Simulation summary

We ran rVV10 on an isolated sheet of ordered HfSe$_{0.5}$Te$_{1.5}$ (space group No. 6) (1L nanosheet) and found that its cleavage energy is 0.40 J m⁻².